Within r2SCAN+rVV10, K3Br2F (Pnma) is found to have a V/N of 30.1 Å³ per atom. SrTiF6 (I4/m) was studied in r²SCAN, where its V/N equals 19.3 Å³ per atom. Ba2Pt5Au5 (Pmmm) was studied in r²SCAN, where its V/N equals 20.6 Å³ per atom. WB6O12 (Pnnm) was studied in HSE, where its V/N equals 10.3 Å³ per atom. Tl3In2I5 (C2/m) was studied in r2SCAN+rVV10, where its V/N equals 41.5 Å³ per atom. BeMnO2 (I-42d) was studied in PBEsol+U (remark: not the ground state), where its V/N equals 9.8 Å³ per atom. Within r²SCAN, Zr3Ni4Sb4 (I-42m) is found to have a V/N of 20.1 Å³ per atom. Within MACE-MPA-0 (machine-learned potential), YScGa2N4 (P4mm) is found to have a V/N of 11.8 Å³ per atom. Within r²SCAN, Mg4Hg3Ga (P4/mmm) is found to have a V/N of 20.1 Å³ per atom. Ba2Mg12Ge7 (P-3) was studied in r²SCAN, where its V/N equals 22.5 Å³ per atom. La2PtAuGe4 (Amm2) was studied in r²SCAN, where its V/N equals 21.7 Å³ per atom. Within r²SCAN, Sc2NiIr (P4/mmm) is found to have a V/N of 16.1 Å³ per atom. Within SCAN, Pd7AuIn4 (P-6m2) is found to have a V/N of 16.7 Å³ per atom. Hf2Mn3Si (P63/mmc) was studied in r²SCAN, where its V/N equals 15.1 Å³ per atom. LaAuO2 (Pnnm) (+1.5% biaxial strain parallel to (010)) was studied in HSE, where its V/N equals 17.5 Å³ per atom. OsSe2Cl12 (Fdd2) was studied in r2SCAN+rVV10, where its V/N equals 25.1 Å³ per atom. Al3AsSb2 (I-4m2) (-3.6% biaxial strain in the (001) plane) was studied in PET-OMAD-S+D3(BJ) (machine-learned potential), where its V/N equals 25.2 Å³ per atom. YMn2GeSi (I4mm) was studied in r²SCAN (remark: doubtful), where its V/N equals 16.4 Å³ per atom. Pt2Pd2In (Immm) was studied in HSE12, where its V/N equals 15.8 Å³ per atom. Cu3SiH (Pm-3m) was studied in GGA-PBEsol, where its V/N equals 10.0 Å³ per atom. Within HSE, Cu8Se3O (F-43m) is found to have a V/N of 21.2 Å³ per atom. Within TM, GaAl6BN8 (P-4m2) (+2% biaxial strain parallel to (001)) is found to have a V/N of 10.1 Å³ per atom. Within HISS, Ag2CuAl (P4mm) is found to have a V/N of 15.4 Å³ per atom. Pu3BrCl7 (P3m1) was studied in r2SCAN+rVV10, where its V/N equals 33.0 Å³ per atom. Within EAM (force field), CoNi4Al5 (P3m1) (remark: doubtful: it relaxed to a cell whose proportions differ from the given one's by over 8%) is found to have a V/N of 13.7 Å³ per atom. MoPd6Pt (Amm2) was studied in r²SCAN, where its V/N equals 14.9 Å³ per atom. Within r2SCAN+rVV10, Cs3YNp2Se6 (C2/m) is found to have a V/N of 33.3 Å³ per atom. Within GGA-PBEsol, AgSc2AsSe2 (I-4m2) is found to have a V/N of 26.9 Å³ per atom. Within r²SCAN, YPd7Zn5 (Imm2) is found to have a V/N of 15.3 Å³ per atom. Within LDA, MnHfF6 (Fm-3m) (moments aligned in the same direction) is found to have a V/N of 16.2 Å³ per atom. Ca4S3Se (P4/mmm) (P = 0.5 GPa) was studied in MACE-MPA-0+D3(BJ) (machine-learned potential), where its V/N equals 23.1 Å³ per atom. Within r2SCAN+U, FeNbMoO6 (P42nm) is found to have a V/N of 11.4 Å³ per atom.